tetragonal KIF [No. 139] by r²SCAN+rVV10 shifted to the HSE06 gap → calculated onset above band gap 0.61 eV, onset of direct absorption at 10 per μm 4.37 eV, direct absorption at 589 nm 0.00 per μm, efficiency of an ideal solar cell 0.5 μm thick by direct absorption 4.0 %
monoclinic mercury iron chloride (HgFeCl14) [No. 5] by r²SCAN+rVV10 shifted to the HSE06 gap → calculated onset above band gap 0.15 eV, onset of direct absorption at 10 per μm 2.67 eV, direct absorption at 589 nm 2.4 per μm, efficiency of an ideal solar cell 0.5 μm thick by direct absorption 26.7 %